{"formula": "Zr₆AuBi (100)", "sg": "Pm-3", "case": "top layer Zr, then Zr₂Au and, on the other side, top layer Zr₂Bi, then Zr", "xc": "r²SCAN", "mean specific surface energy [J m⁻²]": 1.58, "tensile surface stress averaged over both faces and all in-plane directions [N/m]": 1.9}
{"formula": "MnCo₂Ga₃ (001)", "sg": "P4/mmm", "case": "top layer Mn, then Ga and, on the other side, top layer Ga, then Co, Ga and Co", "xc": "r²SCAN", "mean specific surface energy [J m⁻²]": 1.66, "tensile surface stress averaged over both faces and all in-plane directions [N/m]": -1.0}
{"formula": "SrPdIn₂ (001)", "sg": "Cmcm", "case": "top layer SrPd, then In and, on the other side, top layer In, then In", "xc": "r²SCAN", "mean specific surface energy [J m⁻²]": 1.00, "tensile surface stress averaged over both faces and all in-plane directions [N/m]": 0.5}
{"formula": "Sr₆HfO₈ (210)", "sg": "Fm-3m", "case": "top layer Sr₂O₂ (out of Sr₄O₂), then O and, on the other side, top layer O, then 2 Sr (out of Sr₄O₂) and O", "xc": "r²SCAN", "mean specific surface energy [J m⁻²]": 1.09, "E − E_VBM of occupied surface states [eV]": 0.90, "depth of empty surface states below the conduction band minimum [eV]": 0.85, "tensile surface stress averaged over both faces and all in-plane directions [N/m]": 0.4}
{"formula": "Ca5V3O12(O2)", "sg": "P63/m", "case": "(10-10) surface, ending in Ca over O and, on the other side, ending in CaO2 over Ca2O3", "xc": "r²SCAN", "mean specific surface energy [J m⁻²]": 0.79, "tensile surface stress averaged over both faces and all in-plane directions [N/m]": 0.0}
{"formula": "SrCaGe₂ (001)", "sg": "Pmc2₁", "case": "top layer half a layer of Ca, then Sr and, on the other side, top layer half a layer of Ca, then Ge", "xc": "r²SCAN", "mean specific surface energy [J m⁻²]": 1.00, "tensile surface stress averaged over both faces and all in-plane directions [N/m]": 0.1}
{"formula": "ScTiFe4", "sg": "F-43m", "case": "(110) surface, ending in 2 Fe over ScTiFe2 and, on the other side, ending in ScTiFe2 over 2 Fe", "xc": "r²SCAN", "mean specific surface energy [J m⁻²]": 2.43, "tensile surface stress averaged over both faces and all in-plane directions [N/m]": 1.2}
{"formula": "SbAs3Se6", "sg": "P21/m", "case": "(001) surface, ending in Se over AsSe and, on the other side, ending in Se over As", "xc": "r2SCAN+rVV10", "mean specific surface energy [J m⁻²]": 0.20, "depth of empty surface states below the conduction band minimum [eV]": 0.18, "tensile surface stress averaged over both faces and all in-plane directions [N/m]": 0.2}
{"formula": "TbCo₂Si₂ (001)", "sg": "I4/mmm", "case": "top layer Tb, then Si and, on the other side, top layer Si, then 2 Co", "xc": "r²SCAN", "mean specific surface energy [J m⁻²]": 1.83, "tensile surface stress averaged over both faces and all in-plane directions [N/m]": 0.5}
{"formula": "Cu9Fe9S16", "sg": "P-42m", "case": "(001) surface, ending in Cu3Fe (out of Cu5Fe3) over 8 S and, on the other side, ending in Cu2Fe2 (out of Cu5Fe3) over 8 S", "xc": "r²SCAN", "mean specific surface energy [J m⁻²]": 0.59, "tensile surface stress averaged over both faces and all in-plane directions [N/m]": -0.4}
{"formula": "Mn₃CoB₄ (100)", "sg": "Pm", "case": "top layer CoB, then MnB and, on the other side, top layer MnB, then MnB and MnB", "xc": "r²SCAN", "mean specific surface energy [J m⁻²]": 2.83, "tensile surface stress averaged over both faces and all in-plane directions [N/m]": 2.0}
{"formula": "cubic Laves phase LuAl₂ (110)", "sg": "Fd-3m", "case": "top layer LuAl, then Al and, on the other side, top layer Al, then LuAl", "xc": "r²SCAN", "mean specific surface energy [J m⁻²]": 1.58, "tensile surface stress averaged over both faces and all in-plane directions [N/m]": 0.9}
{"formula": "A15 Nb₃Ge (110)", "case": "top layer Ge, then Nb and, on the other side, top layer Nb, then Nb and Nb", "xc": "r²SCAN", "mean specific surface energy [J m⁻²]": 2.05, "tensile surface stress averaged over both faces and all in-plane directions [N/m]": 2.4}
{"formula": "Ta₃VO₈ (20-1)", "sg": "Cm", "case": "top layer TaO, then O and, on the other side, top layer V, then O", "xc": "r²SCAN", "mean specific surface energy [J m⁻²]": 1.05, "tensile surface stress averaged over both faces and all in-plane directions [N/m]": 0.6}
{"formula": "Ba₂La₃Si₇ (11-20)", "sg": "P-62m", "case": "top layer Si, then Si and 2 La and, on the other side, top layer La, then 2 Si, 2 Si and Ba₂Si", "xc": "r²SCAN", "mean specific surface energy [J m⁻²]": 0.94, "tensile surface stress averaged over both faces and all in-plane directions [N/m]": 0.5}
{"formula": "U2N2Se", "sg": "P-3m1", "case": "(0001) surface, ending in Se over U and, on the other side, ending in U over N", "xc": "r²SCAN", "mean specific surface energy [J m⁻²]": 1.37, "tensile surface stress averaged over both faces and all in-plane directions [N/m]": -1.0}
{"formula": "SrP₃ (110)", "sg": "C2/m", "case": "top layer P, then P and, on the other side, top layer Sr, then P", "xc": "r²SCAN", "mean specific surface energy [J m⁻²]": 0.70, "tensile surface stress averaged over both faces and all in-plane directions [N/m]": 0.9}
{"formula": "Ca6MgAl", "sg": "I4/mmm", "case": "(101) surface, ending in Ca over Al and, on the other side, ending in Ca over Ca and Mg", "xc": "r²SCAN", "mean specific surface energy [J m⁻²]": 0.63, "tensile surface stress averaged over both faces and all in-plane directions [N/m]": 0.5}
{"formula": "La₂NiRhZn₄ (100)", "sg": "Amm2", "case": "top layer Zn, then LaNi and, on the other side, top layer Zn, then LaRh", "xc": "r²SCAN", "mean specific surface energy [J m⁻²]": 1.18, "tensile surface stress averaged over both faces and all in-plane directions [N/m]": 0.7}
{"formula": "HfZrMnRh (101)", "sg": "P4mm", "case": "top layer Hf, then Rh and, on the other side, top layer Mn, then Zr", "xc": "r²SCAN", "mean specific surface energy [J m⁻²]": 2.55, "tensile surface stress averaged over both faces and all in-plane directions [N/m]": 1.9}